Calculations on Ce2PaS6 in Immm, #71 with DFT (r2SCAN) yield a mean atoms-in-molecules (AIM) charge on Ce of 1.97 e, a mean atoms-in-molecules (AIM) charge on Pa of 2.38 e and a mean atoms-in-molecules (AIM) charge on S of -1.06 e.
Calculations on CaYSe2 in R-3m, #166 (+4.5% biaxial strain in the (0001) plane) with DFT (r2SCAN) yield a DOS within ~0.2 eV of EF of 0.436 states/eV per atom, a ⟨vF⟩ of 5.533 10⁵ m/s, an E_strain of 32.50 meV per atom and a mean biaxial stress (tension positive) of 4.465 GPa.
Calculations on Sn4Te3S in P2/c, #13 with hybrid DFT (HSE06) yield a calculated band gap of 0.15 eV.
Calculations on electrons in Cu2HgSiS4 in Pmn21 with HSE06+SOC yield a thermoelectric power at 300 K and a carrier density of 1e+18 cm⁻³ of -311 μV/K, a thermoelectric power at 300 K and a carrier density of 1e+19 cm⁻³ of -136 μV/K and a thermoelectric power at 300 K and a carrier density of 1e+20 cm⁻³ of -39 μV/K.
Calculations on Fe2CrGa in F-43m, #216 with DFT (r2SCAN) yield an electron occupation of the 3d subshell per iron atom of 6.7, an EF-referenced center of mass of the occupied Fe 3d partial DOS of -2.56 eV, an electron occupation of the 3d subshell per chromium atom of 5.1, an EF-referenced center of mass of the occupied Cr 3d partial DOS of -2.41 eV, an electron occupation of the 4s subshell per gallium atom of 1.2 and an EF-referenced center of mass of the occupied Ga 4s partial DOS of -7.37 eV.
Calculations on CsRb2AlSb2 in Ibam, #72 with r2SCAN+rVV10 yield a principal component of the electric field gradient at the cesium site of -15.9 ×10²¹ V/m², an EFG asymmetry (Cs) of 0.11, an abs(CQ) for Cs of 1.32 MHz, a highest zero-field quadrupole resonance frequency of the Cs nuclei of 0.282 MHz, a principal component of the electric field gradient at the rubidium site of -5.91 ×10²¹ V/m² and an EFG asymmetry (Rb) of 0.65.
With r2SCAN, Reuss's bound at 300 K, we obtain for YCoNi in Imma a Reuss bulk modulus KR at 300 K (r2SCAN) of 104.0 GPa.
With r2SCAN+rVV10, we obtain for the cubic BaS(100)/sillenite Bi12SiO20(100) interface an interfacial work of separation of 0.735 J m⁻², a minimum distance across the interface d_min of 2.47 Å and an interfacial dipole of -0.860 eV.
With r2SCAN+rVV10, we obtain for Ba2SnTe4 in P2_1/m, #11 a mean atoms-in-molecules (AIM) charge on Ba of 1.44 e, a mean atoms-in-molecules (AIM) charge on Sn of 0.77 e and a mean atoms-in-molecules (AIM) charge on Te of -0.91 e.
Calculations on Ta–W–O glass (23.8 at.% Ta, 4.2 at.% W and 72 at.% O) with r2SCAN+rVV10 (remark: a learned potential made the glass) yield an amorphous limit of thermal conductivity (Cahill–Pohl) at 300 K of 0.68 W/(m·K), a high-T Cahill-Watson-Pohl minimum thermal conductivity of 0.72 W/(m·K), a P-wave velocity VP of 3.70 km/s and a shear-wave velocity VS of 2.10 km/s.
With hybrid DFT (HSE06), we obtain for Cu3InS4 in I-42m a calculated band gap of 0.00 eV.
With DFT (r2SCAN), we obtain for NbW2Mn4B4 in I4/mmm, #139 a crystal density of 10.40 g/cm³, an E_hull (compound itself excluded from the hull) of 129 meV per atom, a cohesive energy of 5.77 eV per atom and an electronic DOS g(EF) of 0.49 per eV per atom.